Computed values

* CrVTiN3 (P3m1): GGA-PBEsol (remark: not the ground state) magnetic moment 2.18 μB per formula unit
* NaMn2InTe4 (I-42m): r²SCAN magnetic moment 0.00 μB per formula unit
* ZnV2O4 (I41/amd): BEEF-vdW net moment 0.00 μB/formula unit
* monoclinic molybdenum(IV) oxide: r²SCAN+rVV10 net magnetic moment 0.00 μB/formula unit
* SrPuH2Cl8 (C2/m): r²SCAN+rVV10 magnetic moment per formula unit 4.00 μB
* FeMnPtNi (Pmmm): GGA-PBE total spin moment 0.00 μB per formula unit
* RbIF (I4/mmm): r²SCAN+rVV10 net magnetic moment 0.00 μB per formula unit
* NbMn4Mg (F-43m): r²SCAN (remark: other calculations of this phase find no net moment) magnetic moment per formula unit 12.70 μB